We ran r2SCAN meta-GGA on ferroelectric lithium niobate and found that its cell volume (hexagonal axes) is 316.6 Å³ and its number of atoms in the cell is 30. When Sc₄TiNi₅ [P4/mmm, No. 123] is calculated with MACE-MPA-0 (machine-learned potential), the cell volume is 155.4 Å³ and the number of formula units Z is 1. When Pb₃GeO₅ [P-43m, No. 215] is calculated with HSE06 hybrid DFT, the cell volume is 153.6 Å³, the number of formula units Z is 1 and the volume per atom is 17.06 Å³. When Ti₃IrRh₂ [P4/mmm, No. 123] is calculated with r2SCAN+D3(BJ), the cell volume is 87.17 Å³ and the number of atoms in the cell is 6. When chalcopyrite zinc tin phosphide is calculated with SG4, the cell volume (16 atoms) is 354.5 Å³. We ran r2SCAN-L on Sr₂Au₃Pb [R-3m, No. 166] and found that its cell volume (hexagonal axes, 18 atoms) is 461.0 Å³. When ordered PbSe₀.₅Te₀.₅ [Pmm2, No. 25] is calculated with SCAN, the cell volume (4 atoms) is 129.1 Å³. When Hf2CoSn [P21/m] is calculated with DFT (PBEsol), the cell volume (Z = 2) is 151.8 Å³. We ran r2SCAN meta-GGA on Ta6CN5 [Amm2] and found that its cell volume is 275.5 Å³ and its number of formula units Z is 2. We ran r2SCAN meta-GGA on Mn6BeZnC2 [Fm-3m] and found that its cell volume is 490.0 Å³ and its number of formula units Z is 4. When Co₈Ni₃ [C2/m, No. 12] is calculated with r2SCAN meta-GGA, the cell volume is 234.7 Å³ and the number of formula units Z is 2. When SnSSe [P-3m1, No. 164] is calculated with PBE+D3(BJ), the cell volume (Z = 2) is 144.2 Å³. When YbMg₂Sb₂ [P-3m1, No. 164] is calculated with r2SCAN+rVV10, the cell volume is 137.4 Å³ and the number of formula units Z is 1. When CaC2-type yttrium dicarbide is calculated with PET-MAD-S 1.6 (machine-learned potential), the cell volume is 84.04 Å³ and the number of atoms in the cell is 6. We ran r2SCAN meta-GGA on BaPd₂F₆ [I4/mmm, No. 139] and found that its cell volume (Z = 2) is 286.9 Å³. We ran GAM on SrHfPb₂O₆ [F-43m, No. 216] and found that its cell volume is 604.4 Å³ and its number of formula units Z is 4. When NaCl (sodium chloride) is calculated with WC, the cell volume (Z = 4) is 176.4 Å³. When Si₄CGe₃ [Amm2, No. 38] is calculated with DFT-LDA, the cell volume is 290.6 Å³ and the number of formula units Z is 2. We ran r2SCAN meta-GGA on Pt₄In [Cmmm, No. 65] and found that its cell volume (20 atoms) is 319.8 Å³ and its volume per atom is 15.99 Å³. When VFe [Pm-3m] is calculated with DFT-LDA, the cell volume (2 atoms) is 22.11 Å³. When ZrTiSi₂Te₂ [P4mm, No. 99] is calculated with HSE06 hybrid DFT (remark: doubtful: it relaxed to a cell whose proportions differ from the given one's by over 8%), the cell volume is 130.0 Å³, the number of formula units Z is 1 and the volume per atom is 21.66 Å³. When Co₅Pt₁₁Sn₂ [Cmmm, No. 65] is calculated with DFT (PBE), the cell volume (36 atoms) is 539.6 Å³. When RhIrCu₆ [P4/mmm, No. 123] is calculated with DFT (PBEsol), the cell volume (Z = 1) is 96.26 Å³ and the volume per atom is 12.03 Å³. When BaMo₂O₇ (barium dimolybdate) [Cmc2₁, No. 36] is calculated with r2SCAN meta-GGA, the cell volume (Z = 4) is 580.0 Å³ and the volume per atom is 14.50 Å³. We ran DFT-LDA on KHF2 [R-3m] and found that its cell volume (hexagonal axes) is 188.0 Å³ and its number of atoms in the cell is 12. When Cs₂AcLaS₄ [P2/m, No. 10] is calculated with HSE06 hybrid DFT, the cell volume is 271.3 Å³, the number of formula units Z is 1 and the volume per atom is 33.91 Å³. We ran BEEF-vdW on chalcopyrite TlCuSe₂ and found that its cell volume (16 atoms) is 441.4 Å³. When Y3Ta7O22 [P312] is calculated with HSE06 hybrid DFT, the cell volume is 419.5 Å³ and the number of atoms in the cell is 32. When V (vanadium) [Im-3m, No. 229] is calculated with r2SCAN+D4, the cell volume is 26.36 Å³, the number of atoms in the cell is 2 and the volume per atom is 13.18 Å³. We ran DFT (PBEsol) on CaF2-type nickel disilicide and found that its cell volume (12 atoms) is 156.7 Å³. When LaAgAu4Ga2 [R-3m] is calculated with r2SCAN meta-GGA, the cell volume (hexagonal axes, 24 atoms) is 482.4 Å³ and the volume per atom is 20.10 Å³. When TiSiO₄ (titanium orthosilicate) [P2, No. 3] is calculated with rigid-ion Morse (force field), the cell volume is 292.7 Å³ and the number of atoms in the cell is 18.